First-principles data

Formula & Space group & Method & Remark & Energy of mixing from InSb and InP in the P63mc structure [meV/atom] \\
\hline
In$_2$SbP & Cm & AM05 & doubtful: it includes the strain energy of another functional's geometry & 50.77 \\